r2SCAN+rVV10 predicts that C16H10CdCl2N10S2 (#2) has a pressure derivative of the band gap of -158 meV/GPa, a calculated derivative of the band gap with respect to ln V of 1.75 eV, a calculated derivative of the smallest direct gap with respect to ln V of 0.87 eV and a bulk modulus of elasticity of 11.0 GPa. r2SCAN meta-GGA gives silver hexafluoroantimonate (#206) a pressure derivative of the band gap of -84.1 meV/GPa, a calculated derivative of the band gap with respect to ln V of 3.01 eV, a calculated derivative of the smallest direct gap with respect to ln V of 3.01 eV and a bulk modulus of elasticity of 35.8 GPa. r2SCAN+rVV10 predicts that SnGe2TeSe2 (#36) has a pressure derivative of the band gap of -153 meV/GPa, a calculated derivative of the band gap with respect to ln V of 4.36 eV, a calculated derivative of the smallest direct gap with respect to ln V of 3.54 eV and a bulk modulus of elasticity of 28.6 GPa. r2SCAN+rVV10 gives Mn2SnS6 (#12) a pressure derivative of the band gap of -150 meV/GPa, a calculated derivative of the band gap with respect to ln V of 4.01 eV, a calculated derivative of the smallest direct gap with respect to ln V of 4.82 eV, a relative change in magnetic moment per unit volumetric strain, (dM/M)/(dV/V) of 0.25 and a bulk modulus of elasticity of 26.8 GPa. r2SCAN meta-GGA predicts that Sr3Co(CN)3 (#176) has a pressure derivative of the band gap of 6.2 meV/GPa, a calculated derivative of the band gap with respect to ln V of -0.41 eV, a calculated derivative of the smallest direct gap with respect to ln V of -2.75 eV and a bulk modulus of elasticity of 66.2 GPa. r2SCAN meta-GGA gives In7GeIrO8 (F-43m) a pressure derivative of the band gap of 20.3 meV/GPa, a calculated derivative of the band gap with respect to ln V of -2.72 eV, a calculated derivative of the smallest direct gap with respect to ln V of -2.60 eV and a bulk modulus of elasticity of 134 GPa. r2SCAN+rVV10 gives TeSe2O6 (#146) a pressure derivative of the band gap of -84.8 meV/GPa, a calculated derivative of the band gap with respect to ln V of 2.28 eV, a calculated derivative of the smallest direct gap with respect to ln V of 2.30 eV and a bulk modulus of elasticity of 26.9 GPa. r2SCAN+U gives AlWO4 (#14) a pressure derivative of the band gap of -6.1 meV/GPa, a calculated derivative of the band gap with respect to ln V of 1.47 eV, a calculated derivative of the smallest direct gap with respect to ln V of 2.53 eV, a relative change in magnetic moment per unit volumetric strain, (dM/M)/(dV/V) of 0.27 and a bulk modulus of elasticity of 241 GPa. r2SCAN meta-GGA predicts that HfZrON2 (#107) has a pressure derivative of the band gap of 7.7 meV/GPa, a calculated derivative of the band gap with respect to ln V of -1.24 eV, a calculated derivative of the smallest direct gap with respect to ln V of -1.44 eV and a bulk modulus of elasticity of 161 GPa. r2SCAN meta-GGA gives Ca3P4O13 (#15) a pressure derivative of the band gap of 82.5 meV/GPa, a calculated derivative of the band gap with respect to ln V of -5.68 eV, a calculated derivative of the smallest direct gap with respect to ln V of -5.85 eV and a bulk modulus of elasticity of 68.9 GPa. r2SCAN+rVV10 gives C6H4CdN4S2 (P21/m) a pressure derivative of the band gap of -57.8 meV/GPa, a calculated derivative of the band gap with respect to ln V of 0.68 eV, a calculated derivative of the smallest direct gap with respect to ln V of 0.36 eV and a bulk modulus of elasticity of 11.8 GPa. r2SCAN meta-GGA predicts that Li2ZnGe (F-43m) has a pressure derivative of the band gap of 15.1 meV/GPa, a calculated derivative of the band gap with respect to ln V of -0.85 eV, a calculated derivative of the smallest direct gap with respect to ln V of -7.00 eV and a bulk modulus of elasticity of 56.3 GPa.